Calculated properties

r²SCAN predicts that La3IrSi3 (space group C2/m) has an energy above hull of 49 meV/atom, a cohesive energy of 5.59 eV/atom, a states at Fermi level of 0.60 per eV per atom, an unenhanced Sommerfeld coefficient of 9.87 mJ/(mol K²), a density of 6.90 g/cm³ and a formation energy with spin-orbit coupling of -0.885 eV/atom.